DFT results

According to r²SCAN+rVV10, SrLaBi2S6 in P21/c has an effective hole mass 32° away from the [10−1] direction of 0.52 mₑ, an effective hole mass 29° away from the [101] direction of 1.8 mₑ and a hole mass along the b-axis of 11 mₑ.

At the r²SCAN+rVV10 level, Br5 Cs2 P1 in I4mm shows a mh* (ab plane) of 1.3 mₑ.

According to r²SCAN+U, Fe(SO4)F in C2/c has a hole effective mass at 25° from the c axis of 3.6 mₑ, a hole mass along the b-axis of 12 mₑ and a hole effective mass mh* at 25° from the (100) normal of 20 mₑ.

At the r²SCAN+rVV10 level, C6H20Br2N2O2 in P-1 shows a hole effective mass mh* at 2° from the b* axis of 3.5 mₑ, a hole effective mass at 8° from the c axis of 15 mₑ and a hole effective mass mh* at 8° from the (100) normal of 43 mₑ.

At the r²SCAN+rVV10 level, C11H14ClN3O in P21 shows a hole mass along the b-axis of 2.1 mₑ and a hole eff. mass (a direction) of 40 mₑ.

At the r²SCAN+U+rVV10 level, Br8 Cd1 Mn3 in R-3m shows a mh* (ab plane) of 1.9 mₑ.

According to r²SCAN, NaH2AsO4·H2O in P212121 has a hole eff. mass (a direction) of 11 mₑ, a hole mass along the b-axis of 33 mₑ and a hole effective mass along c of 49 mₑ.

According to r²SCAN+U, MnScInF6 in P312 has a mh* (ab plane) of 2.2 mₑ and a hole effective mass along c of 1.7 mₑ.